Simulation summary

We ran PET-MAD, harmonic, on a structure that the potential relaxed and DFT didn't on Rb5ZnGeBr3 (P21/m) and found that its first phononic band gap edge ratio from a machine-learned interatomic potential (upper/lower, 1 when there is no gap) is 1.1, its ZPE (MLIP) is 14.5 meV per atom and its vibrational entropy at 298 K by a learned potential is 531 J/(mol K).
We ran r2SCAN on Mo₁₅Se₁₉ (P6₃/m, hexagonal) and found that its hull distance is 47 meV per atom, its atomization energy per atom is 4.48 eV atom⁻¹, its DOS(EF) is 0.50 per eV per atom, its unrenormalised electronic heat capacity coefficient is 39.8 mJ/(mol K²) and its mass density is 6.17 g/cm^3.